Simulation summary

At the r²SCAN + spin-orbit coupling level, p-type carriers in Y4Zr3O12 (P-1) shows a highest power factor normalised by the relaxation time at 300 K of 13 ×10¹⁰ W/(m K² s), a highest power factor normalised by the relaxation time at 600 K of 17 ×10¹⁰ W/(m K² s) and a highest power factor normalised by the relaxation time at 900 K of 17 ×10¹⁰ W/(m K² s).
According to HSE06 + spin-orbit coupling, holes in CdSnF6 (R-3) has a highest power factor normalised by the relaxation time at 300 K of 34 ×10¹⁰ W/(m K² s), a highest power factor normalised by the relaxation time at 600 K of 43 ×10¹⁰ W/(m K² s) and a highest power factor normalised by the relaxation time at 900 K of 41 ×10¹⁰ W/(m K² s).
At the HSE06 level, p-type carriers in neodymium aluminum oxide perovskite (R-3c) shows a highest power factor normalised by the relaxation time at 300 K of 29 ×10¹⁰ W/(m K² s), a highest power factor normalised by the relaxation time at 600 K of 59 ×10¹⁰ W/(m K² s) and a highest power factor normalised by the relaxation time at 900 K of 75 ×10¹⁰ W/(m K² s).
According to HSE06 + spin-orbit coupling, electrons in CaZn3O4 (Amm2) has a highest power factor normalised by the relaxation time at 300 K of 2.2 ×10¹⁰ W/(m K² s), a highest power factor normalised by the relaxation time at 600 K of 6.1 ×10¹⁰ W/(m K² s) and a highest power factor normalised by the relaxation time at 900 K of 11 ×10¹⁰ W/(m K² s).
At the r²SCAN + spin-orbit coupling level, p-type carriers in LaAlTe2 (Pm) (remark: The undoped crystal's own electrons and holes change the coefficient by 10 μV/K or more up to 10¹⁸ per cm³ at 600 K and up to 10¹⁹ at 900 K, and the second set's often at heavier doping and lower temperature too. Those values hang on the gap, and on giving electrons and holes the same relaxation time. r2SCAN usually makes a gap too narrow. HSE06 gives these bands a gap of 0.56 eV) shows a highest power factor normalised by the relaxation time at 300 K of 6.0 ×10¹⁰ W/(m K² s), a highest power factor normalised by the relaxation time at 600 K of 22 ×10¹⁰ W/(m K² s) and a highest power factor normalised by the relaxation time at 900 K of 42 ×10¹⁰ W/(m K² s).
According to r²SCAN + spin-orbit coupling, electrons in the conduction band of LaOSe (Cmce) (remark: The undoped crystal's own electrons and holes change the coefficient by 10 μV/K or more up to 10¹⁹ per cm³ at 900 K, and the second set's often at heavier doping and lower temperature too. Those values hang on the gap, and on giving electrons and holes the same relaxation time. r2SCAN usually makes a gap too narrow. HSE06 gives these bands a gap of 1.38 eV) has a highest power factor normalised by the relaxation time at 300 K of 88 ×10¹⁰ W/(m K² s), a highest power factor normalised by the relaxation time at 600 K of 140 ×10¹⁰ W/(m K² s) and a highest power factor normalised by the relaxation time at 900 K of 160 ×10¹⁰ W/(m K² s).
At the r²SCAN + spin-orbit coupling level, p-type carriers in Mg2Nb2O7 (P-1) shows a highest power factor normalised by the relaxation time at 300 K of 8.9 ×10¹⁰ W/(m K² s), a highest power factor normalised by the relaxation time at 600 K of 15 ×10¹⁰ W/(m K² s) and a highest power factor normalised by the relaxation time at 900 K of 15 ×10¹⁰ W/(m K² s).
According to r²SCAN + spin-orbit coupling, holes in In2AsP (I-42d) (remark: The undoped crystal's own electrons and holes change the coefficient by 10 μV/K or more up to 10¹⁸ per cm³ at 600 K and up to 10¹⁹ at 900 K, and the second set's often at heavier doping and lower temperature too. Those values hang on the gap, and on giving electrons and holes the same relaxation time. r2SCAN usually makes a gap too narrow. HSE06 gives these bands a gap of 0.88 eV) has a (S²σ/τ)_max at T = 300 K subject to abs(S) ≥ 100 μV/K of 7.9 ×10¹⁰ W/(m K² s) and a (S²σ/τ)_max at T = 600 K subject to abs(S) ≥ 100 μV/K of 35 ×10¹⁰ W/(m K² s).
At the HSE06 + spin-orbit coupling level, electrons in the conduction band of LaYO3 (lanthanum yttriate) (P2_1/m) shows a highest power factor normalised by the relaxation time at 300 K of 3.3 ×10¹⁰ W/(m K² s), a highest power factor normalised by the relaxation time at 600 K of 8.8 ×10¹⁰ W/(m K² s) and a highest power factor normalised by the relaxation time at 900 K of 15 ×10¹⁰ W/(m K² s).
According to HSE06 + spin-orbit coupling, electrons in the conduction band of Ag2PdF6 (P4_2/mnm) has a highest power factor normalised by the relaxation time at 300 K of 14 ×10¹⁰ W/(m K² s), a highest power factor normalised by the relaxation time at 600 K of 25 ×10¹⁰ W/(m K² s) and a highest power factor normalised by the relaxation time at 900 K of 32 ×10¹⁰ W/(m K² s).
At the HSE06 + spin-orbit coupling level, p-type carriers in alphaII-oxovanadium(V) phosphate (remark: The holes are so heavy that they may hop rather than move in bands, which the calculation assumes) shows a highest power factor normalised by the relaxation time at 300 K of 23 ×10¹⁰ W/(m K² s), a highest power factor normalised by the relaxation time at 600 K of 28 ×10¹⁰ W/(m K² s) and a highest power factor normalised by the relaxation time at 900 K of 30 ×10¹⁰ W/(m K² s).
At the r²SCAN + spin-orbit coupling level, electrons in the conduction band of sillenite bismuth silicon oxide shows a highest power factor normalised by the relaxation time at 300 K of 6.5 ×10¹⁰ W/(m K² s), a highest power factor normalised by the relaxation time at 600 K of 14 ×10¹⁰ W/(m K² s) and a highest power factor normalised by the relaxation time at 900 K of 18 ×10¹⁰ W/(m K² s).
At the r²SCAN+U + spin-orbit coupling level, p-type carriers in Ba2NiPtO6 (P-3m1) (remark: The undoped crystal's own electrons and holes change the coefficient by 10 μV/K or more up to 10¹⁹ per cm³ at 900 K, and the second set's often at heavier doping and lower temperature too. Those values, of which some even have their sign reversed, hang on the gap, and on giving electrons and holes the same relaxation time. HSE06 gives these bands a gap of 2.47 eV; The holes are so heavy that they may hop rather than move in bands, which the calculation assumes) shows a highest power factor normalised by the relaxation time at 300 K of 8.9 ×10¹⁰ W/(m K² s), a highest power factor normalised by the relaxation time at 600 K of 7.8 ×10¹⁰ W/(m K² s) and a highest power factor normalised by the relaxation time at 900 K of 7.3 ×10¹⁰ W/(m K² s).
According to HSE06 + spin-orbit coupling, p-type carriers in Pt3In7 (Im-3m) has a highest power factor normalised by the relaxation time at 300 K of 0.012 ×10¹⁰ W/(m K² s).
At the r²SCAN + spin-orbit coupling level, p-type carriers in Cu2GaAlTe4 (I-4) (remark: The undoped crystal's own electrons and holes change the coefficient by 10 μV/K or more up to 10¹⁸ per cm³ at 900 K, and the second set's often at heavier doping and lower temperature too. Those values hang on the gap, and on giving electrons and holes the same relaxation time. r2SCAN usually makes a gap too narrow. HSE06 gives these bands a gap of 1.39 eV) shows a (S²σ/τ)_max at T = 600 K subject to abs(S) ≥ 100 μV/K of 19 ×10¹⁰ W/(m K² s).
At the HSE06 + spin-orbit coupling level, p-type carriers in NaSbF6 (sodium antimony hexafluoride) (Fm-3m) (remark: The holes are so heavy that they may hop rather than move in bands, which the calculation assumes) shows a highest power factor normalised by the relaxation time at 300 K of 21 ×10¹⁰ W/(m K² s), a highest power factor normalised by the relaxation time at 600 K of 21 ×10¹⁰ W/(m K² s) and a highest power factor normalised by the relaxation time at 900 K of 18 ×10¹⁰ W/(m K² s).
According to HSE06 + spin-orbit coupling, electrons in Ag2GeF6 (P21/c) has a highest power factor normalised by the relaxation time at 300 K of 3.1 ×10¹⁰ W/(m K² s), a highest power factor normalised by the relaxation time at 600 K of 8.6 ×10¹⁰ W/(m K² s) and a highest power factor normalised by the relaxation time at 900 K of 16 ×10¹⁰ W/(m K² s).
At the HSE06 + spin-orbit coupling level, electrons in CdBr2 (P63mc) shows a highest power factor normalised by the relaxation time at 300 K of 2.1 ×10¹⁰ W/(m K² s), a highest power factor normalised by the relaxation time at 600 K of 6.0 ×10¹⁰ W/(m K² s) and a highest power factor normalised by the relaxation time at 900 K of 11 ×10¹⁰ W/(m K² s).
According to r²SCAN + spin-orbit coupling, electrons in the conduction band of MgBeSn2As4 (I-4) (remark: The undoped crystal's own electrons and holes change the coefficient by 10 μV/K or more up to 10¹⁸ per cm³ at 900 K, and the second set's often at heavier doping and lower temperature too. Those values hang on the gap, and on giving electrons and holes the same relaxation time. r2SCAN usually makes a gap too narrow. HSE06 gives these bands a gap of 1.20 eV) has a highest power factor normalised by the relaxation time at 300 K of 6.9 ×10¹⁰ W/(m K² s), a highest power factor normalised by the relaxation time at 600 K of 28 ×10¹⁰ W/(m K² s) and a highest power factor normalised by the relaxation time at 900 K of 53 ×10¹⁰ W/(m K² s).
According to HSE06 + spin-orbit coupling, p-type carriers in Cu2ZnSnTe2Se2 (C2) has a highest power factor normalised by the relaxation time at 300 K of 5.8 ×10¹⁰ W/(m K² s), a highest power factor normalised by the relaxation time at 600 K of 22 ×10¹⁰ W/(m K² s) and a highest power factor normalised by the relaxation time at 900 K of 45 ×10¹⁰ W/(m K² s).
According to HSE06 + spin-orbit coupling, electrons in the conduction band of LiN3 (lithium azide) (C2/m) has a highest power factor normalised by the relaxation time at 300 K of 15 ×10¹⁰ W/(m K² s), a highest power factor normalised by the relaxation time at 600 K of 48 ×10¹⁰ W/(m K² s) and a highest power factor normalised by the relaxation time at 900 K of 76 ×10¹⁰ W/(m K² s).
According to r²SCAN + spin-orbit coupling, electrons in Ta2O5 (C2) has a highest power factor normalised by the relaxation time at 300 K of 11 ×10¹⁰ W/(m K² s), a highest power factor normalised by the relaxation time at 600 K of 33 ×10¹⁰ W/(m K² s) and a highest power factor normalised by the relaxation time at 900 K of 52 ×10¹⁰ W/(m K² s).
At the r²SCAN + spin-orbit coupling level, p-type carriers in Sr5Bi2O2 (P4/mmm) (remark: The undoped crystal's own electrons and holes change the coefficient by 10 μV/K or more up to 10¹⁸ per cm³ at 600 K and up to 10¹⁹ at 900 K, and the second set's often at heavier doping and lower temperature too. Those values hang on the gap, and on giving electrons and holes the same relaxation time. r2SCAN usually makes a gap too narrow. HSE06 gives these bands a gap of 0.63 eV) shows a (S²σ/τ)_max at T = 300 K subject to abs(S) ≥ 100 μV/K of 2.2 ×10¹⁰ W/(m K² s).
According to HSE06 + spin-orbit coupling, electrons in the conduction band of Cs2Pt3Se4 (Fmmm) has a highest power factor normalised by the relaxation time at 300 K of 22 ×10¹⁰ W/(m K² s), a highest power factor normalised by the relaxation time at 600 K of 39 ×10¹⁰ W/(m K² s) and a highest power factor normalised by the relaxation time at 900 K of 44 ×10¹⁰ W/(m K² s).